Calculated properties

Q: What does PBE give for orthorhombic LaHSe (Pnma, No. 62)?
A: The cell volume (Z = 4) is 237.4 Å³.

Q: What does r2SCAN give for Zr5Ni2Rh (P-4m2)?
A: The cell volume is 144.5 Å³ and the number of atoms in the cell is 8.

Q: What does HSE06 give for tetragonal barium magnesium bismuth fluoride BaMgBiF (P4/nmm, No. 129)?
A: The unit cell volume is 216.2 Å³, the number of atoms in the cell is 8 and the volume per atom is 27.02 Å³.

Task: estimate the HSE06 result for tetragonal Ru-Al compound Ru₂Al₃ (I4/mmm, No. 139).
Answer: unit cell volume (10 atoms) 134.2 Å³ and volume per atom 13.42 Å³

Q: What does HSE06 give for trigonal silver scandium selenide AgScSe₂ (P3̄m1, No. 164)?
A: The unit cell volume (Z = 1) is 87.76 Å³.

Task: estimate the MEAM (force field) result for tetragonal Mn-Fe-Co compound MnFeCo (I4mm, No. 107).
Answer: volume of the unit cell (Z = 2) 69.67 Å³

Q: What does r2SCAN give for LaZrZn6 (P-6m2)?
A: The unit cell volume is 146.5 Å³ and the number of formula units Z is 1.

Task: estimate the PBE result for tetragonal iron nickel gallium nitride FeNi₂GaN (P4/mmm, No. 123).
Answer: unit cell volume (5 atoms) 54.40 Å³ and volume per atom 10.88 Å³

Task: estimate the r2SCAN result for orthorhombic rhodium palladium silicide Rh₂PdSi₃ (P2₁2₁2₁, No. 19).
Answer: unit cell volume (Z = 4) 315.8 Å³

Q: What does r2SCAN give for hexagonal Lu-Pd-In compound Lu₆PdIn₂ (P6̄2m, No. 189)?
A: The unit cell volume is 233.7 Å³ and the number of formula units Z is 1.

Q: What does r2SCAN+rVV10 give for trigonal magnesium cadmium nitride Mg₂CdN₂ (P3̄m1, No. 164)?
A: The unit cell volume (Z = 1) is 62.40 Å³.

Q: What does PBEsol give for monoclinic ScInGaAlN₄ (P2/m, No. 10)?
A: The unit-cell volume is 82.88 Å³ and the number of formula units Z is 1.